According to r2SCAN with HSE06 band edges, niobium incorporated on the zirconium sublattice (Nb_Zr) in K₂Zr(BO₃)₂ (R3̄m) has a unpaired electrons (charge +1) of 0.00, a unpaired electrons (charge 0) of 1 and a unpaired electrons (charge -1) of 2.

At the r2SCAN+rVV10 with HSE06 band edges level, oxygen incorporated on the sulfur sublattice (O_S) in δ-GeS₂ (I4₁/acd) (32g site at (0.03, 0.01, 0.88)) (remark: further charges may be stable) shows a unpaired electrons (charge +1) of 1 and a unpaired electrons (charge 0) of 0.00.

According to r2SCAN with HSE06 band edges, potassium incorporated on the barium sublattice (K_Ba) in Ba₃In₂O₆ (I4/mmm) (Wyck. 4e, frac. coords [0, 0, 0.18]) (remark: further charges may be stable) has a unpaired electrons (charge 0) of 1 and a unpaired electrons (charge -1) of 0.00.

According to r2SCAN with HSE06 band edges, the aluminum self-interstitial (Alᵢ) in ScAlO₃ perovskite (remark: further charges may be stable) has a unpaired electrons (charge +3) of 0.00 and a unpaired electrons (charge +2) of 1.